{"compound": "2H-AgInO2", "space_group": "P63/mmc", "method": "PET-OMAD-S (machine-learned potential)", "standard entropy at 298.15 K [J/(mol K)]": 109.28}
{"compound": "IrCuAl2", "space_group": "P-6m2, No. 187", "method": "GGA-PBEsol", "standard entropy at 298.15 K [J/(mol K)]": 125.44}
{"compound": "omega-phase Zr", "method": "GGA-PBEsol", "standard entropy at 298.15 K [J/(mol K)]": 38.88, "expt.": "Zr (hcp, P63/mmc): standard entropy = 38.9 J/(mol K) (298 K)"}
{"compound": "alpha-AgGaO2", "method": "GGA-PBEsol", "standard entropy at 298.15 K [J/(mol K)]": 88.28}
{"compound": "D022-TiGa3", "space_group": "I4/mmm", "method": "PET-OMAD-S (machine-learned potential)", "standard entropy at 298.15 K [J/(mol K)]": 132.20}
{"compound": "trigonal Mg3Sb2", "system": "under 3 GPa", "method": "PET-OMAD-S (machine-learned potential)", "standard entropy at 298.15 K [J/(mol K)]": 174.75, "expt.": "Mg3Sb2 (hexagonal, P-3m1) at ambient pressure: standard entropy = 136.6 J/(mol K) (298 K)"}
{"compound": "Hf2TaC3", "space_group": "P-3m1, No. 164", "method": "GGA-PBEsol", "standard entropy at 298.15 K [J/(mol K)]": 118.56}
{"compound": "wurtzite BP", "method": "GGA-PBEsol", "standard entropy at 298.15 K [J/(mol K)]": 20.08, "expt.": "BP (F-43m): standard entropy = 27 J/(mol K)"}
{"compound": "CaGaSnH", "space_group": "P3m1, No. 156", "method": "PET-OMAD-S (machine-learned potential)", "standard entropy at 298.15 K [J/(mol K)]": 123.80}
{"compound": "tetragonal PtS", "system": "under 5 GPa", "method": "PET-OMAD-S (machine-learned potential)", "standard entropy at 298.15 K [J/(mol K)]": 58.24, "expt.": "PtS (P42/mmc) at ambient pressure: standard entropy = 55.1 J/(mol K) (298 K)"}
{"compound": "rutile SnO2", "space_group": "P42/mnm", "system": "started as Pnnm", "method": "PET-OMAD-S (machine-learned potential)", "standard entropy at 298.15 K [J/(mol K)]": 57.03, "expt.": "standard entropy = 49 J/(mol K) (tetragonal, 298.15 K)"}
{"compound": "theta-Al2Cu", "space_group": "I4/mcm, No. 140", "system": "under 3 GPa", "method": "PET-OMAD-S (machine-learned potential)", "standard entropy at 298.15 K [J/(mol K)]": 83.85}
{"compound": "α-LiIO3", "method": "PET-OMAD-S (machine-learned potential)", "standard entropy at 298.15 K [J/(mol K)]": 107.95}
{"compound": "TaN", "space_group": "I4_1md, No. 109", "method": "PET-OMAD-S (machine-learned potential)", "standard entropy at 298.15 K [J/(mol K)]": 38.06, "expt.": "TaN (phase not stated): standard entropy = 41.8 J/(mol K) (single crystal, 298 K)"}
{"compound": "GaIn2P3", "space_group": "P3m1, No. 156", "method": "GGA-PBEsol", "standard entropy at 298.15 K [J/(mol K)]": 183.84}
{"compound": "InBNSb", "space_group": "R3m, No. 160", "method": "GGA-PBEsol", "standard entropy at 298.15 K [J/(mol K)]": 93.92}
{"compound": "ZrHfC2", "space_group": "P4/mmm", "method": "PET-OMAD-S (machine-learned potential)", "standard entropy at 298.15 K [J/(mol K)]": 76.60}
{"compound": "ScYGaN3", "space_group": "P3m1", "method": "PET-OMAD-S (machine-learned potential)", "standard entropy at 298.15 K [J/(mol K)]": 119.22}
{"compound": "Ga2PAs", "space_group": "P3m1, No. 156", "method": "GGA-PBEsol", "standard entropy at 298.15 K [J/(mol K)]": 119.44}
{"compound": "NaYO2", "space_group": "R-3m", "method": "PET-OMAD-S (machine-learned potential)", "standard entropy at 298.15 K [J/(mol K)]": 91.60}
{"compound": "SiGe", "space_group": "P3m1", "method": "PET-OMAD-S (machine-learned potential)", "standard entropy at 298.15 K [J/(mol K)]": 52.54}
{"compound": "delafossite CuScO2", "space_group": "R-3m, No. 166", "method": "GGA-PBEsol", "standard entropy at 298.15 K [J/(mol K)]": 88.64}
{"compound": "L11 PtCu", "space_group": "R-3m", "method": "GGA-PBEsol", "standard entropy at 298.15 K [J/(mol K)]": 72.54}
{"compound": "RbInTe2", "space_group": "I4/mcm", "method": "GGA-PBEsol", "standard entropy at 298.15 K [J/(mol K)]": 199.08}